Calculated properties

## NbNiAs (P-62m)
r2SCAN results
unit cell volume (Z = 3): 127.6 Å³